First-principles data

r²SCAN+U predicts that Ca<sub>2</sub>FePdO<sub>6</sub> in C2/m has a unit cell volume (Z = 2) of 224.8 Å³.

PET-OMat-S (machine-learned potential) gives BaCaMnCoO<sub>5</sub> in I4/mmm a unit cell volume of 468.1 Å³ and a number of atoms in the cell of 36.

r²SCAN+rVV10 predicts that BiSb<sub>3</sub>S<sub>6</sub> in P2<sub>1</sub>/m has a unit cell volume of 512.4 Å³, a number of atoms in the cell of 20 and a volume per atom of 25.62 Å³.

DFT (PBEsol) predicts that Sc<sub>3</sub>FeN in Pm-3m has a unit cell volume of 80.42 Å³, a number of formula units Z of 1 and a volume per atom of 16.08 Å³.

MACE-MPA-0 (machine-learned potential) predicts that TiMoN2 in Pmm2 has a unit cell volume (4 atoms) of 39.29 Å³ and a volume per atom of 9.824 Å³.

rev-vdW-DF2 predicts that ZrSi<sub>4</sub>CGe<sub>4</sub> in R3m has a unit cell volume (hexagonal axes, Z = 3) of 589.0 Å³.

r²SCAN+rVV10 predicts that Cs3AuTe2 in C2/c has a unit cell volume of 1122 Å³ and a number of formula units Z of 4.

MACE-MPA-0 (machine-learned potential) predicts that SiGe5N8 in Pm has a unit cell volume (14 atoms) of 172.2 Å³.

DFT (PBE) gives cubic perovskite KVF<sub>3</sub> a unit cell volume of 72.55 Å³ and a number of atoms in the cell of 5.

r2SCAN meta-GGA gives NbPt<sub>5</sub>Zn in P4/mmm a unit cell volume (7 atoms) of 111.5 Å³.

SevenNet-0 (machine-learned potential) predicts that PdIn6 in P4/mmm has a unit cell volume (Z = 1) of 179.3 Å³.

r²SCAN+rVV10 predicts that AgZn<sub>3</sub>Pd(PO<sub>4</sub>)<sub>3</sub> in C2/c has a unit cell volume (80 atoms) of 881.6 Å³ and a volume per atom of 11.02 Å³.

PET-OMat-S (machine-learned potential) gives Pt<sub>7</sub>Au in Fm-3m a unit cell volume (Z = 4) of 506.8 Å³ and a volume per atom of 15.84 Å³.

DFT (PBEsol) gives LaCu2GaSn in P4/nmm a unit cell volume (10 atoms) of 192.8 Å³.

PET-OMat-S (machine-learned potential) gives TiHf<sub>2</sub>VO<sub>8</sub> in Pmmm a unit cell volume (Z = 1) of 139.4 Å³.

DFT (PBEsol) gives Hf<sub>4</sub>Tl<sub>3</sub> in P6/mmm a unit cell volume of 151.7 Å³ and a number of atoms in the cell of 7.